| crystal | symmetry | case | theory | remark | result | experiment |
|---|---|---|---|---|---|---|
| B6O | #63 | - | r²SCAN | - | mean phonon frequency ⟨ω⟩ for B atoms 770 1/cm; mean phonon frequency ⟨ω⟩ for O atoms 626 1/cm | - |
| ordered Sr0.375Ca0.625Te | #166 | - | r2SCAN+rVV10 | - | me* (DOS) 0.74 m_e; effective density of states for electrons at T = 300 K 1.6e+19 per cm³; energy separation to the next conduction band 0.01 eV; effective mass (holes) 0.62 m_e; hole DOS effective mass 1.0 m_e; effective density of states in the valence band at 300 K 2.6e+19 per cm³ | - |
| Zn2Fe(PO4)2 | #2 | - | r2SCAN+U | - | computed VBM–CBM gap 2.92 eV | - |
| CaFeO2Cl | #12 | - | r2SCAN+U | - | specific heat at constant volume at 298 K 0.631 J/(g K) | - |
| Na3Sr(CO3)(PO4) | P21 | - | r²SCAN | - | ion-clamped dielectric constant 2.42; lattice contribution to the permittivity ε_latt 6.63; refraction index 1.55; birefringence 0.037; below-gap reflectance 0.047; electronic contribution to the polarizability 12.6 Å³ per formula unit | refractive index = 1.564 (crawfordite, at 589 nm, middle principal value, natural sample, about 0.81 Sr per formula) |
| YbP5 | #11 | - | r²SCAN | - | second-order elastic constant C11 72.1 GPa; second-order elastic constant C12 34.2 GPa; second-order elastic constant C13 24.1 GPa; second-order elastic constant C22 150 GPa; second-order elastic constant C23 20.9 GPa; second-order elastic constant C33 137 GPa | - |
| Na4CoO3 | #9 | - | HSE | - | computed VBM–CBM gap 2.76 eV | - |
| Al5P2BiSb2 | #160 | - | r²SCAN | - | directionally averaged hole effective mass (harmonic mean) 0.197 m_e | - |
| MgZnSi | #216 | fixed MgZnGa cell | r²SCAN | - | density of states within about 0.2 eV of the Fermi energy 0.150 states/eV per atom; average electron speed at the Fermi level 7.492 10⁵ m/s; intraband plasma frequency ωp (isotropic average) 3.373 eV; directionally averaged resistivity–mean free path product 33.11 10⁻¹⁶ Ω m² | - |
| Ca3Pt7B2 | #166 | - | r²SCAN | - | cell volume per atom 16.5 Å³/atom | - |
| MgGa12Al6 | #148 | - | r²SCAN | - | shear modulus 8.7 GPa; Young's modulus (Y) 24.9 GPa; ν 0.44; volumetric mass density 5.24 g cm⁻³; inverse volume compressibility 66.1 GPa; elastic anisotropy index Aᵁ 2.1 | - |
| LiCaBi | #62 | - | r²SCAN | - | ΔEf -0.97 eV per atom | - |
| C8H6N2O4 | #20 | - | r2SCAN+rVV10 | - | second-order elastic constant C44 5.0 GPa; second-order elastic constant C55 9.6 GPa; second-order elastic constant C66 2.4 GPa | - |
| P4/mbm V3B2(100) on R3m InGaZnO4(11-20) | - | - | r2SCAN+rVV10 | this method failed a lab check: work of separation | ideal work of separation 3.41 J/m² | - |
| RhGaSn3 | #12 | - | r²SCAN | - | imaginary dielectric function ε2 (interband only) at 0.5 eV 64; imaginary dielectric function ε2 (interband only) at 0.75 eV 47; imaginary dielectric function ε2 (interband only) at 1 eV 48; imaginary dielectric function ε2 (interband only) at 1.25 eV 41; imaginary dielectric function ε2 (interband only) at 1.5 eV 38; imaginary dielectric function ε2 (interband only) at 2 eV 34 | - |
| RbNa2TiF6 | #58 | - | r2SCAN+U | - | ΔEf -3.29 eV per atom | - |